Compound; Space group; Case; Functional; Remark; Result
V2W3Mo2; C2/m, No. 12; -; r2SCAN; -; "interband contribution to ε_2 at 0.5 eV 61; interband contribution to ε_2 at 0.75 eV 47; interband contribution to ε_2 at 1 eV 41; interband contribution to ε_2 at 1.25 eV 37; interband contribution to ε_2 at 1.5 eV 32; interband contribution to ε_2 at 2 eV 25"
dicalcium ferrite; Pbam, No. 55; -; r²SCAN+U; -; "m_h* along c 0.79 m0; hole effective mass along b 14 m0; hole mass along the a-axis 17 m0"
Mg12Ga6Al; R-3; -; r2SCAN; -; "Ga-4s N(E_F) per eV per Ga atom 0.11; Ga-4p N(E_F) per eV per Ga atom 0.48; Al-3p N(E_F) per eV per Al atom 0.46"
Ba2ScInS5; Cmc21; -; r²SCAN and r²SCAN+rVV10; -; "index of refraction for a-polarized light 2.409; refractive index n_b (E ∥ b) 2.333; n (E ∥ c) 2.317"
Fr4ZnSb2; R-3m, No. 166; -; PBEsol+SOC; -; minimum optical phonon frequency ω_min at the Γ point (imaginary modes negative) 18.90 cm^-1
CaSc4O6; Cmcm, No. 63; -; r2SCAN; -; "nearest-neighbour bond length d(Sc–O) 2.02 Å; nearest-neighbour bond length d(Ca–O) 2.29 Å"
YSb5O12; R-3m, No. 166; -; r2SCAN; -; "electron DOS mass m_de 4.1 m0; N_c at 300 K 2.1e+20 cm^-3; energy offset of the second conduction band from the first 1.01 eV; hole mass 1.9 m0; density of states effective mass of holes 6.4 m0; N_v at 300 K 4.1e+20 cm^-3"
CrZr3S8; R-3m; at 600 K; r²SCAN+rVV10; "metallic, and in good metals electrons carry most of the heat; the lattice part leaves out scattering by electrons, so may be too high"; "lattice component of thermal conductivity (κ_l) 2.4 W m⁻¹ K⁻¹; lattice thermal conductivity κ_pure of isotopically pure material 2.4 W m⁻¹ K⁻¹; phonon thermal conductivity κ_ph in grains of size 100 nm 1.8 W m⁻¹ K⁻¹; phonon thermal diffusivity D_ph 1.3 mm²/s; isochoric heat capacity Cv 1.84 MJ/(m³ K); heat-capacity-weighted anharmonic linewidth-to-frequency ratio in percent 6.4"
Fr2MgF4; I4/mmm; -; r2SCAN; -; "energy above the convex hull 4 meV atom⁻¹; density 6.63 g/cc; formation enthalpy with spin-orbit coupling -3.274 eV/atom"
Ba2InTaO6; Fm-3m; F on O's site; r²SCAN with HSE06 band edges; further charges may be stable; "number of singly occupied orbitals in the +1 charge state 0.00; number of singly occupied orbitals in the 0 charge state 1"
PtSnS4; C2/m, No. 12; at 600 kelvin; r²SCAN+rVV10; -; "phonon thermal conductivity in the a direction inside one 100 nm grain 0.96 W m⁻¹ K⁻¹; lattice thermal conductivity κ_L of an individual 100 nm crystallite along the b axis 12 W m⁻¹ K⁻¹; phonon thermal conductivity in the c direction inside one 100 nm grain 9.8 W m⁻¹ K⁻¹"
(NH4)2AlB5O10·4H2O; C222_1, No. 20; -; r2SCAN; -; "energy above the convex hull 11 meV atom⁻¹; atomisation energy per atom 4.77 eV/atom; density 1.72 g/cc"
Rb2IrBr2F4; I4/mmm, No. 139; -; HSE06; -; theoretical minimum direct energy gap 1.92 eV
Li3CuB3O7; P-1; -; r2SCAN; -; energy separation to the next valence band of the same spin 0.00 eV
SrIrCuZn; R3m, No. 160; -; r²SCAN+D3(BJ)-ATM; -; formation energy from the elements -0.23 eV/atom
diantimony pentaselenide; Fdd2, No. 43; -; PBEsol; -; formation energy from the elements -0.03 eV/atom
Li2LaYSe4; P2/m, No. 10; -; r2SCAN; -; volume 24.7 A^3/atom
TbPtP; P-6m2, No. 187; -; r2SCAN; -; formation energy from the elements -1.49 eV/atom
LiZrNO; P-6m2, No. 187; -; r2SCAN; -; average electron effective mass 0.51 m0
chalcopyrite zinc tin diphosphide(001) slab; -; -; r2SCAN; -; surface formation energy 0.86 J m⁻²
CaLa2Ir; R3m; -; PBEsol; -; formation energy from the elements -0.36 eV/atom
Ce2CO; I4_1/amd, No. 141; -; r2SCAN; -; theoretical energy gap 0.00 eV
GaSbSe4; P-42c, No. 112; -; r2SCAN; -; average electron effective mass 1.30 m0
CuMgO2; I4_1/amd, No. 141; at 600 kelvin; r2SCAN; -; "median group velocity of heat-carrying phonons along the direction of lowest thermal conductivity 3.5 km s⁻¹; median phonon scattering time for heat-carrying modes in the direction of poorest heat conduction 48 ps"